DFT results

HoNbO3 (holmium niobium oxide) (space group P2_1, no. 4)
functional: r²SCAN+U
conventional cell volume: 249.2 Å³
number of atoms in the cell: 20

BiSbTeSe2 (space group R3m)
functional: r²SCAN+rVV10
conventional cell volume (hexagonal axes): 449.7 Å³
number of formula units Z: 3
volume per atom: 29.98 Å³

LaZn5 intermetallic (space group P6/mmm, no. 191)
functional: DFT-LDA
conventional cell volume: 99.92 Å³
number of formula units Z: 1
volume per atom: 16.65 Å³

La3Au3BiSbPH3 (space group R3)
functional: HSE06 hybrid DFT
conventional cell volume (hexagonal axes): 727.4 Å³
number of formula units Z: 3
volume per atom: 20.21 Å³

TaNbPd intermetallic (space group P4/nmm, no. 129)
functional: r²SCAN+SOC
conventional cell volume (6 atoms): 101.5 Å³

SrTiNiAs2 (space group I-4m2)
functional: r2SCAN meta-GGA
conventional cell volume (Z = 2): 203.1 Å³

cubic strontium titanate
functional: DFT (PBEsol)
conventional cell volume (5 atoms): 59.00 Å³

SrBiAlTiO6 (space group R3)
functional: r2SCAN meta-GGA
conventional cell volume (hexagonal axes, Z = 3): 343.5 Å³
volume per atom: 11.45 Å³

CrRh5As (space group P4/mmm)
functional: r2SCAN meta-GGA
conventional cell volume (Z = 1): 100.7 Å³
volume per atom: 14.38 Å³

Tl2Pb3Se4 (space group P-3m1)
functional: r2SCAN meta-GGA
conventional cell volume (9 atoms): 275.9 Å³

double perovskite Ba2MgMoO6
functional: HSE06 hybrid DFT
conventional cell volume (Z = 4): 526.0 Å³

HfSSe (space group Pm)
functional: MACE-MPA-0+D3(BJ) (machine-learned potential)
conventional cell volume (Z = 4): 272.1 Å³